{"compound": "hexagonal Hf5Si3C", "space_group": "P6_3/mcm", "method": "DFT-r2SCAN", "volume of the conventional unit cell (18 atoms) [Å³]": 297.0}